{"formula": "Ca2AuN", "sg": "Cmcm", "case": "(010) surface, ending in Au over Ca", "xc": "r2SCAN meta-GGA", "surface energy σ [J m⁻²]": 0.64}
{"formula": "(101)-oriented MgScRhO4 surface", "sg": "Imma, orthorhombic", "case": "terminated by a half layer of Sc, with Mg beneath", "xc": "r2SCAN meta-GGA", "surface energy σ [J m⁻²]": 1.89}
{"formula": "(001)-oriented Ti3VO8 surface", "sg": "Immm, orthorhombic", "case": "9.7-Å-thick slab", "xc": "r2SCAN meta-GGA", "surface energy σ [J m⁻²]": 0.66}
{"formula": "ZrTe", "sg": "P-6m2", "case": "(21-31) surface", "xc": "r2SCAN meta-GGA", "surface energy σ [J m⁻²]": 0.95}
{"formula": "(001)-oriented Sc2Cu3Al5 surface", "sg": "Cmc2_1, orthorhombic", "xc": "r2SCAN meta-GGA", "surface energy σ [J m⁻²]": 1.61}
{"formula": "V4MnCo3", "sg": "Im-3m", "case": "(111) surface", "xc": "r2SCAN meta-GGA", "surface energy σ [J m⁻²]": 2.92}
{"formula": "(100)-oriented terbium manganite surface", "sg": "Pnma, orthorhombic", "xc": "r2SCAN meta-GGA", "surface energy σ [J m⁻²]": 1.17}
{"formula": "(210)-oriented FeB-type manganese monoboride surface", "case": "B-terminated, with Mn beneath", "xc": "r2SCAN meta-GGA", "surface energy σ [J m⁻²]": 2.48}
{"formula": "(021)-oriented Y3CuTe5 surface", "sg": "Cmcm, orthorhombic", "xc": "r2SCAN meta-GGA", "surface energy σ [J m⁻²]": 0.43}
{"formula": "(11-20)-oriented Hf2V3Re surface", "sg": "P6_3/mmc, hexagonal", "xc": "r2SCAN meta-GGA", "surface energy σ [J m⁻²]": 2.67}
{"formula": "(232)-oriented RbCO2N4 surface", "sg": "P-1, triclinic", "xc": "r2SCAN meta-GGA", "surface energy σ [J m⁻²]": 0.13}
{"formula": "(10-11)-oriented Ag6SbF12 surface", "sg": "R-3, rhombohedral", "case": "F-terminated, with AgF beneath", "xc": "r2SCAN meta-GGA", "surface energy σ [J m⁻²]": 0.31}
{"formula": "(100)-oriented BaCuGa3 surface", "sg": "I4mm, tetragonal", "case": "6.6-Å-thick slab", "xc": "GGA-PBEsol", "surface energy σ [J m⁻²]": 0.89}
{"formula": "CsPrSe2", "sg": "R-3m", "case": "(10-17) surface", "xc": "r2SCAN+rVV10", "surface energy σ [J m⁻²]": 0.47}
{"formula": "(010)-oriented In2AlF6 surface", "sg": "C2/m, monoclinic", "case": "3.6-Å-thick slab", "xc": "HSE06 hybrid DFT", "remark": "doubtful: it includes the strain energy of another functional's geometry", "surface energy σ [J m⁻²]": 0.21}
{"formula": "Zn2PN3", "sg": "Cmc21", "case": "(100) surface, ending in Zn over N", "xc": "r2SCAN meta-GGA", "surface energy σ [J m⁻²]": 1.40}